Calculated properties

- SiSe₂ in I4̄2d: r2SCAN+rVV10 conventional cell volume (12 atoms) 306.8 Å³
- Bi2S2BrI in Pmm2: r2SCAN+D4+SOC conventional cell volume (6 atoms) 200.4 Å³